Task: estimate the r2SCAN with HSE06 band edges result for V(S) in tetragonal Zn2OS [I-42d, no. 122] (remark: further charges may be stable).
Answer: emission width at 300 K (hole capture at charge 0) 0.56 eV

Task: estimate the r2SCAN with HSE06 band edges result for Pr(Ca) in cubic Ca3Al2Si3O12 [Ia-3d, no. 230].
Answer: emission width at 300 K (hole capture at charge 0) 0.64 eV

Q: What does r2SCAN with HSE06 band edges give for Co(Ge) in tetragonal GeS2 [I-42d, no. 122]?
A: The emission width at 300 K (electron capture at charge 0) is 0.37 eV.

Task: estimate the HSE06 result for Mo(i) in α-GaN (remark: further charges may be stable).
Answer: emission width at 300 K (electron capture at charge +3) 0.52 eV

Q: What does r2SCAN+rVV10 with HSE06 band edges give for Mg on Er's site in Cs2NaErCl6 [Fm-3m] (remark: further charges may be stable)?
A: The emission width at 300 K (electron capture at charge 0) is 0.75 eV.

Q: What does r2SCAN with HSE06 band edges give for La(Ca) in barytocalcite Ba0.5Ca0.5CO3 (remark: further charges may be stable)?
A: The emission width at 300 K (hole capture at charge -1) is 1.00 eV.

Q: What does r2SCAN+rVV10 with HSE06 band edges give for Al(Si) in monoclinic ordered SiSe0.5S1.5 [Cm, no. 8] (remark: further charges may be stable)?
A: The emission width at 300 K (electron capture at charge 0) is 0.35 eV.

Q: What does r2SCAN+rVV10 with HSE06 band edges give for O(Br) in tetragonal WOBr4 [I4, no. 79]?
A: The emission width at 300 K (hole capture at charge -1) is 0.32 eV.

Q: What does r2SCAN with HSE06 band edges give for N(O) in tetragonal NaLi3SiO4 [I41/a, no. 88] (site 16f at 0.05 0.42 0.7)?
A: The emission width at 300 K (electron capture at charge 0) is 0.80 eV.

Q: What does r2SCAN with HSE06 band edges give for Al(Si) in monoclinic BaSi(PO4)2 [C2/m, no. 12] (remark: further charges may be stable)?
A: The emission width at 300 K (electron capture at charge 0) is 0.94 eV.

Q: What does r2SCAN with HSE06 band edges give for H(i) in tetragonal AgMg2GaS4 [I-42m, no. 121]?
A: The emission width at 300 K (hole capture at charge -1) is 0.55 eV.

Task: estimate the r2SCAN with HSE06 band edges result for Cr(Ga) in rhombohedral ZnInGaO4 [R3m, no. 160].
Answer: emission width at 300 K (hole capture at charge 0) 0.64 eV

Task: estimate the r2SCAN with HSE06 band edges result for V(F) in monoclinic Ba3NF3 [P21/m, no. 11] (site 2e at 0.65 0.25 0.61) (remark: further charges may be stable).
Answer: emission width at 300 K (hole capture at charge 0) 0.43 eV

Task: estimate the DD-RSH-CAM result for interstitial Fe in cubic Sc2O3 [Ia-3] (remark: further charges may be stable).
Answer: emission width at 300 K (electron capture at charge +3) 0.73 eV

Task: estimate the r2SCAN with HSE06 band edges result for Si(Ga) in cubic Ba2GaNbO6 [Fm-3m, no. 225] (remark: further charges may be stable).
Answer: emission width at 300 K (hole capture at charge 0) 0.63 eV

Q: What does r2SCAN+rVV10 with HSE06 band edges give for interstitial Cl in HgCd3Cl8 [R-3m]?
A: The emission width at 300 K (hole capture at charge -1) is 0.59 eV.

Task: estimate the r2SCAN with HSE06 band edges result for C(N) in orthorhombic Sr7GeN6 [Pbcn, no. 60] (site 8d at 0.04 0.4 0.36).
Answer: emission width at 300 K (hole capture at charge -1) 0.40 eV

Task: estimate the r2SCAN with HSE06 band edges result for O(i) in triclinic Sr2Sc2(B2O5)(BO3)2 [P-1, no. 2] (remark: further charges may be stable).
Answer: emission width at 300 K (electron capture at charge -1) 0.95 eV

Q: What does r2SCAN+rVV10 with HSE06 band edges give for Co(Sb) in monoclinic CaAgSbTe3 [P21/m, no. 11] (remark: further charges may be stable)?
A: The emission width at 300 K (hole capture at charge -2) is 0.27 eV.

Q: What does r2SCAN+rVV10 with HSE06 band edges give for P(S) in orthorhombic Rb2Pt3S4 [Fmmm, no. 69]?
A: The emission width at 300 K (electron capture at charge 0) is 0.31 eV.

Task: estimate the r2SCAN+rVV10 with HSE06 band edges result for Nb(Ti) in cubic Li3TlTiS4 [P-43m, no. 215].
Answer: emission width at 300 K (hole capture at charge 0) 0.38 eV

Task: estimate the r2SCAN with HSE06 band edges result for V(H) in tetragonal Na2Li(NH2)3 [P42/m, no. 84] (site 8k at 0.24 0.31 0.43).
Answer: emission width at 300 K (hole capture at charge -1) 0.71 eV

Task: estimate the r2SCAN with HSE06 band edges result for Pt(i) in monoclinic Mg2Pt3O8 [C2/m, no. 12] (remark: further charges may be stable).
Answer: emission width at 300 K (electron capture at charge +2) 0.34 eV

Q: What does r2SCAN with HSE06 band edges give for Sn(As) in monoclinic Ca3Ge2As4 [P21/c, no. 14] (site 4e at 0.49 0.2 0.77)?
A: The emission width at 300 K (electron capture at charge 0) is 0.24 eV.

Q: What does HSE06 give for Al on Li's site in ferroelectric LiNbO3 [R3c] (remark: further charges may be stable)?
A: The emission width at 300 K (hole capture at charge +1) is 0.60 eV.

Task: estimate the r2SCAN+rVV10 with HSE06 band edges result for interstitial Li in WO(P2O7) [C2/m] (remark: further charges may be stable).
Answer: emission width at 300 K (hole capture at charge 0) 0.74 eV

Q: What does r2SCAN with HSE06 band edges give for V(O) in ordered Hf0.5Zr0.5O2 [Cmmm, no. 65] (site 4j at 0 0.19 0.5) (remark: further charges may be stable)?
A: The emission width at 300 K (hole capture at charge +1) is 0.63 eV.

Task: estimate the r2SCAN with HSE06 band edges result for Ti(Ta) in monoclinic Sr2TaN3 [C2/c, no. 15].
Answer: emission width at 300 K (electron capture at charge 0) 0.42 eV

Q: What does HSE06 give for F on O's site in Ba3Lu4O9 [R3] (site 9b at 0.0 0.54 0.58)?
A: The emission width at 300 K (hole capture at charge 0) is 0.51 eV.

Q: What does DD-RSH-CAM give for Pt(Si) in β-Si3N4?
A: The emission width at 300 K (hole capture at charge -2) is 0.64 eV.

Task: estimate the r2SCAN with HSE06 band edges result for Mo(V) in monoclinic LaVO4.
Answer: emission width at 300 K (hole capture at charge 0) 0.73 eV

Q: What does r2SCAN+rVV10 with HSE06 band edges give for V(As) in monoclinic ordered Ca3BiAs0.5P0.5 [P21/c, no. 14]?
A: The emission width at 300 K (electron capture at charge +2) is 0.30 eV.